Formula, Symmetry, Case, Functional, Remark, Result, experiment
ScPd9In2, P4/mmm, -, DFT-r2SCAN, -, interband imaginary permittivity ε″ at 3 eV 11; interband imaginary permittivity ε″ at 5 eV 5.8, -
NiAs-type chromium monoantimonide, -, -, DFT-r2SCAN, -, mean Cr Bader volume 13.0 Å^3; mean Sb Bader volume 28.7 Å^3, -
Hf2Ta2NbC5, I4/mmm, "(110) surface, 9.0 Å film", optB88-vdW, doubtful: it includes the strain energy of another functional's geometry, specific surface energy 1.80 J/m^2, -
LiU2O6, Pnn2, -, DFT-HSE06, -, largest magnitude of the magnetisation integrated over one U-centred atomic sphere 0.89 μ_B, -
orthorhombic YSi(010)/wurtz-stannite Cu2CdSiS4(010) interface, -, -, r2SCAN+rVV10, this method failed a lab check: work of separation, interfacial work of separation 1.25 J/m^2, -
CaNbVO6, Cm, -, DFT-HSE06, "doubtful: the cells may differ in a second way, such as a distortion that only some of them made, so their differences needn't come from the stated change", computed band gap 4.18 eV, -
Na2BeB2O5, C2/c, -, DFT-HSE06, -, computed minimum direct energy gap 6.81 eV; bandgap calculated with spin–orbit coupling (SOC) 6.76 eV, -
LaSb3Te6, P2_1/m, "N atom occupying a Te lattice site, 2e position (0.6, 0.25, 0.92), grown under conditions most conducive to this defect", r2SCAN+rVV10 with HSE06 band edges, -, defect formation enthalpy with the Fermi energy at midgap 1.86 eV, -
NaCaLuH6, P-6, at a pressure of 2.5 GPa, Hartree-Fock, -, computed band gap 11.17 eV, -
Pd4AgBi, C2/m, -, DFT-r2SCAN, -, interband imaginary permittivity ε″ at 0.5 eV 75; interband imaginary permittivity ε″ at 0.75 eV 55; interband imaginary permittivity ε″ at 1 eV 40; interband imaginary permittivity ε″ at 1.25 eV 35; interband imaginary permittivity ε″ at 1.5 eV 26; interband imaginary permittivity ε″ at 2 eV 17, -
TbMoB4, Pbam, -, GW (G0W0@HSE06), 4f levels left out, computed band gap 0.43 eV, -
Si26BC24N, Pm, -, DFT-r2SCAN, -, theoretical density 3.21 g/cm^3; formation energy with respect to competing phases 32 meV per atom; atomization energy per atom 6.36 eV atom⁻¹; DOS at the Fermi level 0.02 per eV per atom, -
ceria (cerium(IV) oxide), -, under uniaxial strain of -0.75% in the [001] direction, HSE06+BSE, doubtful, exciton binding energy (lowest direct state) 0.420 eV; photon energy of the first optically allowed exciton resonance 3.245 eV; 589 nm refractive index with excitonic contributions included 2.723, unstrained CeO2 (Fm-3m): refractive index 2.42 (at 589 nm)
Sr2Au4SnGe3, P-4m2, -, DFT-r2SCAN, -, "unscreened Drude plasma energy 4.99 eV; minimum principal-axis bare plasma energy ħω_p,min 4.39 eV; ħω of the lowest plasmon 12.60 eV; plasmonic quality factor −ε_1/ε_2 at 633 nm 0.32; solar absorptance α_s (opaque) 38 %; visible light transmittance of a 10 nm film 36 %", -
a-(TiO2)0.85(TeO2)0.15, -, -, r2SCAN+rVV10, a learned potential made the glass, specific heat capacity in the harmonic approximation at 500 K 0.716 J/(g K); specific heat capacity in the harmonic approximation at 600 K 0.743 J/(g K), -
cubic CdS(110)/cubic Bi2Sn2O7(110) heterojunction, -, -, r2SCAN+rVV10 with HSE06 band edges, -, valence band step from Bi2Sn2O7 to CdS 0.96 eV, -
NiMoO4 (nickel(II) molybdate), Cmcm, T = 300 K, r2SCAN+U, -, frequency below which phonons contribute 50% of κ_L in 100 nm grains 88 cm-1; frequency below which phonons contribute 90% of κ_L in 100 nm grains 227 cm-1, -
As0.2Sb1.8Te3, R-3m, random alloy, r2SCAN+rVV10, -, mixing enthalpy ΔH_mix 3.3 meV per atom; ΔH_mix/[x(1 − x)] 0.092 eV per shared site; theoretical density 6.33 g/cm^3; volume in excess of the Vegard's law prediction 0.0 %, -
CaAgGe2O6, C2/c, -, DFT-r2SCAN, -, energy above hull (E_hull) 67 meV per atom; atomization energy per atom 4.77 eV atom⁻¹; theoretical density 4.72 g/cm^3, -
ThWO4(TeO3), P21/c, at 600 K, DFT-r2SCAN, -, frequency below which phonons contribute 50% of κ_L in 100 nm grains 71 cm-1; frequency below which phonons contribute 90% of κ_L in 100 nm grains 499 cm-1, -
a-Ge5Si5Te45S45 (at.%), -, -, r2SCAN+rVV10, a learned potential made the glass, density (d) 4.147 g/cm^3; Young modulus 17.2 GPa; mean coordination number (MCN) 2.30; average bond length 2.444 Å; per-atom formation energy -0.0482 eV atom⁻¹, -
Ag5Au6Bi, Immm, -, DFT-r2SCAN, -, interband imaginary permittivity ε″ at 0.5 eV 125; interband imaginary permittivity ε″ at 0.75 eV 91; interband imaginary permittivity ε″ at 1 eV 55; interband imaginary permittivity ε″ at 1.25 eV 34; interband imaginary permittivity ε″ at 1.5 eV 22; interband imaginary permittivity ε″ at 2 eV 12, -
Ba3S2, R-3m, -, r2SCAN+rVV10, -, bulk elastic modulus 26 GPa, -
CuMg2(AsO4)2, P-1, T = 600 K, DFT-r2SCAN, -, lattice thermal conductivity along the a axis 6.7 W/m-K; lattice thermal conductivity along the b axis 5.4 W/m-K; lattice thermal conductivity κ_l in the c direction 4.7 W/m-K, -
C4H8Br2CuN2O4, C2/c, -, r2SCAN+rVV10, -, energy above hull (E_hull) 340 meV per atom; atomization energy per atom 4.09 eV atom⁻¹; theoretical density 2.66 g/cm^3, -
Dy5(BO3)2F9, C2/c, -, r2SCAN shifted to the HSE06 gap, 4f levels left out, direct-transition absorption onset at α = 1 × 10⁴ cm⁻¹ 8.33 eV; computed blueshift of the absorption onset from the bandgap 0.34 eV; direct-transition absorption onset at α = 10 × 10⁴ cm⁻¹ 8.75 eV; α_dir(589 nm) 0.00 per μm; ideal PCE at 0.5 μm absorber thickness (direct transitions only) 0.0 %, -
Zn2V2O7, P-1, -, DFT-r2SCAN, -, "Pugh ratio (K/G) 2.97; speed of sound (longitudinal) 6.11 km s⁻¹; transverse sound velocity 2.95 km s⁻¹; Debye sound velocity v_D 3.31 km s⁻¹; Debye characteristic temperature 427 K; κ_ph,min 1.3 W/m-K", -
Zr2GaP, P21/m, -, DFT-r2SCAN, -, electron occupation of the 3p subshell per phosphorus atom 3.5; E_F-referenced center of mass of the occupied P 3p partial DOS -4.78 eV, -
amorphous Sb16Te84, -, -, r2SCAN with HSE06's shift, a learned potential made the glass, real part of the refractive index at 1550 nm 5.145, -
Zr2CoAl3, P6_3/mmc, -, r2SCAN with spin–orbit coupling, -, local orbital moment on Zr for spin quantisation along the c axis -0.006 μ_B; local orbital moment on Co for spin quantisation along the c axis 0.073 μ_B; μ_orb of Co (spins ∥ a) 0.062 μ_B, -
Pb6B10O21, P-1, "Si atom occupying a B lattice site, atomic position 2i: 0.44, 0.57, 0.8", r2SCAN with HSE06 band edges, -, ε(+1/0) − E_v 3.31 eV; E_c − ε(+1/0) 1.05 eV, -
CsPt2Zn2, I4/mmm, -, r2SCAN+rVV10, -, shear modulus G 28 GPa; Young modulus 75 GPa, -